First-principles data

Crystal & Symmetry & System & Method & Remark & Result \\
\hline
MgGeAsP & I212121 & - & r²SCAN & - & ε(0) 11.3 \\
MnO4Sb & Cmmm, orthorhombic & - & r²SCAN & - & Curie-Weiss temperature θ_CW -249 K \\
CoNi2Pt9 & P4/mmm, tetragonal & - & r²SCAN & - & magnetic polarization J 0.44 T; spin polarisation P(E_F) -28 % \\
CoH6KMg & P312, trigonal & - & HSE06 & - & calculated minimum direct band gap 4.52 eV; calculated E_g^SOC 4.22 eV \\
Al4AuLa & Cmcm, orthorhombic & - & r²SCAN & - & number of electrons in occupied 5d states per La atom 2.6; E_F-referenced center of mass of the occupied La 5d partial DOS -2.61 eV; number of electrons in occupied 4f states per La atom 0.2; E_F-referenced center of mass of the occupied La 4f partial DOS -1.52 eV; number of electrons in occupied 5d states per Au atom 9.5; E_F-referenced center of mass of the occupied Au 5d partial DOS -6.54 eV \\
amorphous Ga2O3 & - & S on O's site, mean over sites & r²SCAN & the same calculation in HSE06 failed its lab check; a learned potential made the glass & (+2/+1) level relative to the valence band maximum 1.56 eV; (+1/0) level relative to the valence band maximum 0.50 eV; (+2/0) level relative to the valence band maximum 1.03 eV \\
amorphous silicon calcium barium oxynitride (Ca/(Si+Ca+Ba) = 0.24, Ba/(Si+Ca+Ba) = 0.06, N/(N+O) = 0.68) & - & - & r2SCAN+rVV10 & a learned potential made the glass & dielectric constant (electronic part) 3.63; static relative permittivity 11.0 \\
MoO3 & Pc & (011) surface & r²SCAN & - & specific surface energy 0.50 J/m2 \\
PdPt12Sn3 & P4/mmm, tetragonal & - & r²SCAN & - & DOS at E_F 0.92 per eV per atom \\
C18Hf27N10 & P3m1, trigonal & spin-restricted & r²SCAN & - & formation enthalpy -1.34 eV atom⁻¹ \\
B5Lu3O12 & Pmna, orthorhombic & O interstitial & HSE06 & - & (+2/+1) level relative to the valence band maximum 0.84 eV; (+2/+1) level's depth below the conduction band minimum 6.32 eV; (+1/0) level relative to the valence band maximum 0.95 eV; (+1/0) level's depth below the conduction band minimum 6.22 eV; (0/−1) level relative to the valence band maximum 3.69 eV; (0/−1) level's depth below the conduction band minimum 3.48 eV \\
amorphous silicon aluminum oxynitride (Al/(Si+Al) = 0.25, N/(N+O) = 0.47) & - & - & r2SCAN+rVV10 & a learned potential made the glass; this method failed its lab check; its conductivities tend to be low & AF thermal conductivity at 300 K 1.22 W m⁻¹ K⁻¹; heat diffusivity at 300 K 0.594 mm²/s \\
Ni4Sc5Zr & P4/mmm, tetragonal & - & r²SCAN & - & d ln μ/d ln V of the magnetic moment μ 18.7; bulk modulus of elasticity 99.9 GPa \\
Ti2AgAl3 & P3m1 & neutral Ti-on-Ag antisite, 24-atom cell & r²SCAN & - & D(E) averaged from about 0.4 eV below to about 0.4 eV above E_F 0.703 states/eV per atom \\
MgSc4Y & P4/mmm, tetragonal & - & r²SCAN & - & PDOS(E_F) of yttrium 4d orbitals per eV per atom of Y 0.63; PDOS(E_F) of scandium 3d orbitals per eV per atom of Sc 0.95 \\
Ca2InO6Sb & C2/m, monoclinic & biaxial ε_∥ = -0.8%, (100) plane & optPBE-vdW & - & strain energy E_s 1.575 meV per atom; average in-plane normal stress (+ tensile, − compressive) -2.216 GPa \\
Dy3GaNiSe7 & P63, hexagonal & at T = 600 K & r²SCAN & - & κ_L 0.60 W m⁻¹ K⁻¹; phonon thermal conductivity of the isotopically pure crystal 0.60 W m⁻¹ K⁻¹; lattice thermal conductivity including grain-boundary scattering (100 nm grains) 0.53 W m⁻¹ K⁻¹; lattice heat diffusivity 0.34 mm²/s; isochoric heat capacity Cv 1.77 MJ/(m³ K); heat-capacity-weighted anharmonic phonon linewidth as a percentage of frequency 5.1 \\
CoRhV6 & Pm-3, cubic & - & PBEsol & - & electron-phonon resistivity at 300 K 34.1 μΩ·cm \\
ordered Mg0.4Cd0.6Se & I-4m2, tetragonal & - & HSE06 & - & calculated minimum direct band gap 2.25 eV \\
bcc W(100) on top of wurtz-stannite Cu2CdSiS4(110) & - & - & r2SCAN+rVV10 & this method failed a lab check: work of separation & interface separation energy 2.73 J/m2 \\
BaCa6O(PO4)4 & R-3m & electrons & r2SCAN + spin-orbit coupling & - & S at carrier concentration 1e+18 cm⁻³ and T = 600 K -524 uV/K; S at carrier concentration 1e+19 cm⁻³ and T = 600 K -328 uV/K; S at carrier concentration 1e+20 cm⁻³ and T = 600 K -147 uV/K; S at carrier concentration 1e+21 cm⁻³ and T = 600 K -32 uV/K \\
CaGa2Pt2Y & P-3m1, trigonal & - & r²SCAN & - & energy width ΔE of the hyperbolic window 0.00 eV; mean ε2 over 800–2500 nm (interband only, no Drude term) 27 \\
GeTe4Ti & Cmc21, orthorhombic & - & r2SCAN+rVV10 & - & m_e* 0.63 m₀ \\
β-Na2S2 & P63/mmc & - & derived from diffusion Monte Carlo on cohesion (with LDA's fixed nodes) and from the RPA on formation and cohesion (on r2SCAN's orbitals) & - & RPA underestimate of E_coh 0.11 eV atom⁻¹ \\